Computed values

TiV2O7 (Pa-3), (100) surface, ending in O over V, from the bulk band edges / r2SCAN / surface electron affinity: 6.65 eV
GaCaBaF₇ (P2/c), (010)-oriented surface, outermost layer half a plane of F, subsurface 2 F, from the bulk band edges / HSE06 / surface electron affinity: 1.67 eV
ordered Sr₀.₅Ca₁.₅Sn (Pmc2₁), (010)-oriented surface, outermost layer Ca, subsurface Sn, from the bulk band edges / HSE06 / surface electron affinity: 2.36 eV
Os₂SrO₆ (P-31m), (10-11)-oriented surface, 6.8 Å thin film / r2SCAN / surface electron affinity: 3.89 eV